Computed values

Within r2SCAN, Pt$_{2}$AgF$_{11}$ in I4/mcm (remark: has imaginary modes; without LO-TO splitting) is found to have a highest Γ-point phonon frequency of 683 cm^-1.